compound & space group & method & result \\
\hline
Ca$_2$AuPd & #123 & optPBE-vdW & unit cell volume 92.75 Å³; number of formula units Z 1; volume per atom 23.19 Å³ \\
ZrSnO$_3$ & #160 & r²SCAN+rVV10 & volume of the unit cell (hexagonal axes, 15 atoms) 217.9 Å³ \\
Sn$_3$Si$_4$C$_5$Ge$_2$ & #8 & PBE & unit cell volume 437.7 Å³; number of atoms in the cell 28 \\
ZnLa$_2$PbO$_6$ & #148 & MACE-MPA-0 (machine-learned potential) & unit cell volume (hexagonal axes, 30 atoms) 424.5 Å³; volume per atom 14.15 Å³ \\